First-principles data

Calculations on tetragonal MgF₂ (at 300 kelvin) with r2SCAN meta-GGA yield a frequency at which the normalised accumulated lattice thermal conductivity reaches 50% of 154 1/cm and a frequency at which the normalised accumulated lattice thermal conductivity reaches 90% of 320 1/cm.
Calculations on F1 Mn1 O4 P1 (P1̄) (at 600 kelvin) with r2SCAN+U yield a frequency at which the normalised accumulated lattice thermal conductivity reaches 50% of 90 1/cm and a frequency at which the normalised accumulated lattice thermal conductivity reaches 90% of 310 1/cm.
Calculations on ordered PtSe₁.₅S₀.₅ (P3̄m1) (at 600 kelvin) with r2SCAN+rVV10 yield a frequency at which the normalised accumulated lattice thermal conductivity reaches 50% of 58 1/cm and a frequency at which the normalised accumulated lattice thermal conductivity reaches 90% of 115 1/cm.
Calculations on Na2 O6 Pt1 Te1 (P3̄1c) (at 300 kelvin) with r2SCAN meta-GGA yield a frequency at which the normalised accumulated lattice thermal conductivity reaches 50% of 80 1/cm and a frequency at which the normalised accumulated lattice thermal conductivity reaches 90% of 143 1/cm.
With r2SCAN meta-GGA, we obtain for Ba3SrMg2Si4O14 (Cm) (at 300 K) a frequency at which the normalised accumulated lattice thermal conductivity reaches 50% of 52 1/cm and a frequency at which the normalised accumulated lattice thermal conductivity reaches 90% of 335 1/cm.
With r2SCAN+rVV10, we obtain for Ba2 Hf1 Mn1 Se5 (Cmc2₁) (at 300 kelvin) a frequency at which the normalised accumulated lattice thermal conductivity reaches 50% of 30 1/cm and a frequency at which the normalised accumulated lattice thermal conductivity reaches 90% of 85 1/cm.
With r2SCAN meta-GGA, we obtain for Be1 O4 Zn3 (Pmn2₁) (at 600 kelvin) a frequency at which the normalised accumulated lattice thermal conductivity reaches 50% of 69 1/cm and a frequency at which the normalised accumulated lattice thermal conductivity reaches 90% of 148 1/cm.
With r2SCAN+rVV10, we obtain for K4CdAs2 (R-3m) (at 300 K) a frequency at which the normalised accumulated lattice thermal conductivity reaches 50% of 31 1/cm and a frequency at which the normalised accumulated lattice thermal conductivity reaches 90% of 77 1/cm.
With r2SCAN meta-GGA, we obtain for Li8 O6 Pt1 (R3̄) (at 300 kelvin) a frequency at which the normalised accumulated lattice thermal conductivity reaches 50% of 73 1/cm and a frequency at which the normalised accumulated lattice thermal conductivity reaches 90% of 244 1/cm.
Calculations on Ba1 Hf1 N2 (P4/nmm) (at 300 kelvin) with r2SCAN meta-GGA yield a frequency at which the normalised accumulated lattice thermal conductivity reaches 50% of 72 1/cm and a frequency at which the normalised accumulated lattice thermal conductivity reaches 90% of 391 1/cm.
With r2SCAN meta-GGA, we obtain for In1 Nb1 O8 Te2 (Pca2₁) (at 600 kelvin) a frequency at which the normalised accumulated lattice thermal conductivity reaches 50% of 64 1/cm and a frequency at which the normalised accumulated lattice thermal conductivity reaches 90% of 532 1/cm.
With r2SCAN+U, we obtain for C2 Mg1 O6 V1 (R3̄) (at 600 kelvin) a frequency at which the normalised accumulated lattice thermal conductivity reaches 50% of 134 1/cm and a frequency at which the normalised accumulated lattice thermal conductivity reaches 90% of 260 1/cm.
Calculations on Ba1 Mn1 Se3 Sr1 (Pnma) (at 600 kelvin) with r2SCAN+rVV10 yield a frequency at which the normalised accumulated lattice thermal conductivity reaches 50% of 40 1/cm and a frequency at which the normalised accumulated lattice thermal conductivity reaches 90% of 101 1/cm.
With r2SCAN+U, we obtain for Co3 Mg2 O8 (P6₃mc) (at 600 kelvin) a frequency at which the normalised accumulated lattice thermal conductivity reaches 50% of 90 1/cm and a frequency at which the normalised accumulated lattice thermal conductivity reaches 90% of 213 1/cm.
Calculations on As2 Ba1 O6 (C2/c) (at 300 kelvin) with r2SCAN meta-GGA yield a frequency at which the normalised accumulated lattice thermal conductivity reaches 50% of 62 1/cm and a frequency at which the normalised accumulated lattice thermal conductivity reaches 90% of 325 1/cm.
Calculations on F5 O1 V2 (P1) (at 300 kelvin) with r2SCAN+U yield a frequency at which the normalised accumulated lattice thermal conductivity reaches 50% of 85 1/cm and a frequency at which the normalised accumulated lattice thermal conductivity reaches 90% of 248 1/cm.
Calculations on KNiGa₂(PO₄)₃·2H₂O (C2/c) (at 300 kelvin) with r2SCAN+U yield a frequency at which the normalised accumulated lattice thermal conductivity reaches 90% of 231 1/cm.
Calculations on I2 Nb1 O1 (C2) (at 600 kelvin) with r2SCAN+rVV10 yield a frequency at which the normalised accumulated lattice thermal conductivity reaches 50% of 59 1/cm and a frequency at which the normalised accumulated lattice thermal conductivity reaches 90% of 322 1/cm.
Calculations on ordered Mg₀.₈Cd₀.₂Se (P3m1) (at 300 kelvin) with r2SCAN+rVV10 yield a frequency at which the normalised accumulated lattice thermal conductivity reaches 50% of 55 1/cm and a frequency at which the normalised accumulated lattice thermal conductivity reaches 90% of 97 1/cm.
Calculations on Ba2 Mn1 O6 Zr1 (Fm3̄m) (at 300 kelvin) with r2SCAN+U yield a frequency at which the normalised accumulated lattice thermal conductivity reaches 50% of 66 1/cm and a frequency at which the normalised accumulated lattice thermal conductivity reaches 90% of 257 1/cm.
Calculations on Bi1 In1 O3 (R3c) (at 300 kelvin) with r2SCAN meta-GGA yield a frequency at which the normalised accumulated lattice thermal conductivity reaches 50% of 44 1/cm and a frequency at which the normalised accumulated lattice thermal conductivity reaches 90% of 156 1/cm.
Calculations on Si(SO4)2 (C2/m) (at 600 K) with r2SCAN+rVV10 yield a frequency at which the normalised accumulated lattice thermal conductivity reaches 50% of 152 1/cm and a frequency at which the normalised accumulated lattice thermal conductivity reaches 90% of 372 1/cm.
With r2SCAN meta-GGA, we obtain for Mo1 Ru7 (P6̄m2) (at 600 kelvin) a frequency at which the normalised accumulated lattice thermal conductivity reaches 50% of 148 1/cm and a frequency at which the normalised accumulated lattice thermal conductivity reaches 90% of 208 1/cm.
With r2SCAN meta-GGA, we obtain for half-Heusler ErNiSb (F4̄3m) (at 300 kelvin) a frequency at which the normalised accumulated lattice thermal conductivity reaches 50% of 69 1/cm and a frequency at which the normalised accumulated lattice thermal conductivity reaches 90% of 146 1/cm.